Computed values

ZnPdIrRuNiY (#8) was studied in r²SCAN, where its unit cell volume equals 2206 Å³, its number of atoms in the cell equals 144 and its volume per atom equals 15.32 Å³.

dinickel orthosilicate spinel was studied in GGA-PBEsol, where its unit cell volume equals 516.1 Å³ and its number of formula units Z equals 8.

Within GGA-PBEsol, Hf2GeSiO8 (C2) is found to have a unit cell volume of 570.0 Å³ and a number of formula units Z of 2.

Ca4Ni4Si3Ge (R3) was studied in r²SCAN, where its unit cell volume (hexagonal axes, 36 atoms) equals 689.5 Å³.

MnCd₃Se₄ (#160) was studied in HSE (remark: not the ground state), where its unit cell volume (hexagonal axes, Z = 3) equals 678.8 Å³.

Within GGA-PBEsol, TlMnSbI6 (P312) is found to have a unit cell volume of 362.0 Å³ and a number of atoms in the cell of 9.

Within GFN1-xTB (tight binding), titanium(III) nitride (#194) is found to have a unit cell volume (Z = 4) of 78.58 Å³ and a volume per atom of 9.823 Å³.

Within r²SCAN, NaLi3C2O6 (C2/m) is found to have a unit cell volume of 242.7 Å³ and a number of formula units Z of 2.

Within r²SCAN, SrRbBr₃ (#62) is found to have a unit cell volume (20 atoms) of 775.6 Å³.

ordered In₀.₂₅Ga₀.₇₅Se₀.₅S₀.₅ (#156) was studied in PBE+D3(BJ), where its unit cell volume (8 atoms) equals 193.7 Å³.

Within MACE-MPA-0 (machine-learned potential), Al₄Co₂RhIr (#123) is found to have a unit cell volume (16 atoms) of 203.7 Å³ and a volume per atom of 12.73 Å³.

Within TM, AuSb₃O₆ (#10) is found to have a unit cell volume (Z = 1) of 147.6 Å³ and a volume per atom of 14.76 Å³.

Al₂GaN₃ (#156) was studied in r²SCAN, where its unit cell volume (6 atoms) equals 64.50 Å³.

Within SCAN, Al₃GaInP₅ (#160) is found to have a unit cell volume (hexagonal axes) of 640.5 Å³ and a number of formula units Z of 3.

Within GGA-PBE, CoRuMoTi (#47) is found to have a unit cell volume (4 atoms) of 55.92 Å³.

Ni₃NaO₆ (#8) was studied in r2SCAN+U+rVV10, where its unit cell volume (20 atoms) equals 225.6 Å³.

elemental rhodium (#227) was studied in r²SCAN (remark: doubtful), where its unit cell volume equals 358.3 Å³ and its number of atoms in the cell equals 24.

Sn₄Ag₃Ni₅Zr₄ (#215) was studied in r²SCAN, where its unit cell volume equals 271.0 Å³, its number of formula units Z equals 1 and its volume per atom equals 16.94 Å³.

Within r²SCAN, IrNiBa₂ (#160) is found to have a unit cell volume (hexagonal axes, 12 atoms) of 409.1 Å³.

Within HSE, Al₃NiRhPt (#139) is found to have a unit cell volume of 313.3 Å³, a number of atoms in the cell of 24 and a volume per atom of 13.05 Å³.

Mo₃Nb (#225) was studied in MACE-MPA-0 (machine-learned potential), where its unit cell volume (Z = 4) equals 260.7 Å³ and its volume per atom equals 16.29 Å³.

Within r²SCAN, ordered Cd₀.₇₅Hg₀.₂₅S (#156) is found to have a unit cell volume of 205.2 Å³ and a number of atoms in the cell of 8.

Within GGA-PBEsol, WPtHg (P4/nmm) is found to have a unit cell volume (Z = 2) of 102.6 Å³ and a volume per atom of 17.10 Å³.

MoNb₂Hf (#225) was studied in r²SCAN, where its unit cell volume (Z = 4) equals 288.5 Å³ and its volume per atom equals 18.03 Å³.